SrMg2Pt4Ge4 (I-42m) / DFT-r2SCAN / plasma frequency: 3.15 eV / rms Fermi velocity: 4.75 ×10⁵ m/s / resistivity times mean free path: 25.1 ×10⁻¹⁶ Ω m² / lowest plasma frequency: 2.94 eV / highest plasma frequency: 3.53 eV / resistivity times mean free path along best axis: 21.0 ×10⁻¹⁶ Ω m²
orthorhombic SrPdGa₂Si (Imm2) / DFT-r2SCAN / plasma frequency: 4.89 eV / rms Fermi velocity: 7.92 ×10⁵ m/s / resistivity times mean free path: 16.6 ×10⁻¹⁶ Ω m² / lowest plasma frequency: 4.65 eV / highest plasma frequency: 5.05 eV / resistivity times mean free path along best axis: 15.4 ×10⁻¹⁶ Ω m²
tetragonal Ba₄PtAu (P4/mmm) / DFT-r2SCAN / plasma frequency: 2.80 eV / rms Fermi velocity: 4.59 ×10⁵ m/s / resistivity times mean free path: 29.8 ×10⁻¹⁶ Ω m² / lowest plasma frequency: 2.77 eV / highest plasma frequency: 2.86 eV / resistivity times mean free path along best axis: 29.7 ×10⁻¹⁶ Ω m²
orthorhombic PdCu₅Si₂ (Immm) / DFT-r2SCAN / plasma frequency: 6.15 eV / rms Fermi velocity: 7.72 ×10⁵ m/s / resistivity times mean free path: 10.9 ×10⁻¹⁶ Ω m² / lowest plasma frequency: 5.57 eV / highest plasma frequency: 6.48 eV / resistivity times mean free path along best axis: 10.5 ×10⁻¹⁶ Ω m²
Ti4SnSiC2 (P-6m2) / DFT-r2SCAN / plasma frequency: 4.27 eV / rms Fermi velocity: 4.83 ×10⁵ m/s / resistivity times mean free path: 14.1 ×10⁻¹⁶ Ω m² / lowest plasma frequency: 3.10 eV / highest plasma frequency: 4.74 eV / resistivity times mean free path along best axis: 11.3 ×10⁻¹⁶ Ω m²
Rh5IrPt4 (P4/mmm) / DFT-r2SCAN / plasma frequency: 6.87 eV / rms Fermi velocity: 4.41 ×10⁵ m/s / resistivity times mean free path: 5.11 ×10⁻¹⁶ Ω m² / lowest plasma frequency: 5.72 eV / highest plasma frequency: 7.37 eV / resistivity times mean free path along best axis: 4.35 ×10⁻¹⁶ Ω m²
rhombohedral Zr₃Ni₈Zn (R3m) / DFT-r2SCAN / plasma frequency: 1.96 eV / rms Fermi velocity: 1.77 ×10⁵ m/s / resistivity times mean free path: 26.0 ×10⁻¹⁶ Ω m² / lowest plasma frequency: 1.71 eV / highest plasma frequency: 2.08 eV / resistivity times mean free path along best axis: 24.1 ×10⁻¹⁶ Ω m²
ZrTaPt4 (C2/m) / DFT-r2SCAN / plasma frequency: 4.62 eV / rms Fermi velocity: 7.07 ×10⁵ m/s / resistivity times mean free path: 17.0 ×10⁻¹⁶ Ω m² / lowest plasma frequency: 4.00 eV / highest plasma frequency: 4.95 eV / resistivity times mean free path along best axis: 14.7 ×10⁻¹⁶ Ω m²
tetragonal CsBa₂Mn₂H₁₁ (I4/mmm) / DFT-r2SCAN / plasma frequency: 0.71 eV / rms Fermi velocity: 2.05 ×10⁵ m/s / resistivity times mean free path: 212 ×10⁻¹⁶ Ω m² / lowest plasma frequency: 0.68 eV / highest plasma frequency: 0.73 eV / resistivity times mean free path along best axis: 199 ×10⁻¹⁶ Ω m²
Zr2Ru5AlB2 (P4/mbm) / DFT-r2SCAN / plasma frequency: 3.47 eV / rms Fermi velocity: 3.34 ×10⁵ m/s / resistivity times mean free path: 15.8 ×10⁻¹⁶ Ω m² / lowest plasma frequency: 2.60 eV / highest plasma frequency: 4.76 eV / resistivity times mean free path along best axis: 9.59 ×10⁻¹⁶ Ω m²
rhombohedral Cu₂Au₄AlSn (R-3m) / DFT-r2SCAN / plasma frequency: 7.47 eV / rms Fermi velocity: 11.9 ×10⁵ m/s / resistivity times mean free path: 10.8 ×10⁻¹⁶ Ω m² / lowest plasma frequency: 7.44 eV / highest plasma frequency: 7.52 eV / resistivity times mean free path along best axis: 10.7 ×10⁻¹⁶ Ω m²
orthorhombic LaCoAg (Pmma) / DFT-r2SCAN / plasma frequency: 2.36 eV / rms Fermi velocity: 3.03 ×10⁵ m/s / resistivity times mean free path: 28.6 ×10⁻¹⁶ Ω m² / lowest plasma frequency: 2.14 eV / highest plasma frequency: 2.64 eV / resistivity times mean free path along best axis: 22.6 ×10⁻¹⁶ Ω m²